crystal, symmetry, functional, remark, result
Sc4C2Se, R-3m, r2SCAN meta-GGA, the magnetic order is undecided, total magnetic moment per formula unit 0.36 μB
rhombohedral MnSe, R3̄m, WC, -, net magnetic moment 0.00 μB/formula unit
MnFeSi2, Fm-3m, r2SCAN meta-GGA, -, magnetic moment 0.5 μB per formula unit
orthorhombic La₄InBiN, Cmcm, r2SCAN+rVV10, -, magnetic moment per formula unit 0.41 μB
monoclinic KGeBrF₂, P2₁/m, r2SCAN+rVV10, -, total spin moment per formula unit 0.00 μB
cubic NaAg₂FeF₆, Fm3̄m, r2SCAN+U, -, net moment 0.00 μB/formula unit
hexagonal Hf₃Zr₂BeSb₃, P6₃/mcm, r2SCAN+rVV10, -, net moment 0.00 μB/formula unit
trigonal NaAg₂SbS₄, P3₂21, r2SCAN+rVV10, -, magnetic moment 0.00 μB per formula unit